Computed values

PET-OMat-S (machine-learned potential) predicts that CaMnBi₂ (P4/nmm) (remark: not the ground state) has a cell volume of 223.0 Å³ and a number of formula units Z of 2.
HSE06 predicts that Mo₂WPt₆Ni₃ (Cmmm) has a cell volume V (Z = 2) of 334.9 Å³ and a volume per atom of 13.95 Å³.
EAM (force field) predicts that Fe₂Co₂Al₇ (C2/m) has a unit cell volume of 332.9 Å³ and a number of atoms in the cell of 22.
MACE-MPA-0 (machine-learned potential) gives MgGeNP (P3m1) a unit cell volume (Z = 1) of 66.99 Å³.